Calculated properties

| Crystal | Symmetry | Theory | Remark | Result |
|---|---|---|---|---|
| RuLaSr$_{2}$O$_{6}$ | P$\bar{1}$ | SevenNet-0 (machine-learned potential) | doubtful | volume of the conventional unit cell 151.1 Å³; number of formula units Z 1 |
| ZrMoCo4 | F-43m | SevenNet-l3i5 (machine-learned potential) | - | volume of the conventional unit cell (24 atoms) 310.1 Å³ |
| BiSrCsO$_{3}$ | P$\bar{3}$m1 | r2SCAN meta-GGA | - | volume of the conventional unit cell (12 atoms) 253.3 Å³ |
| barium sulphate (BaSO$_{4}$) | Pnma | DFT (PBE) | - | volume of the conventional unit cell 361.9 Å³; number of formula units Z 4 |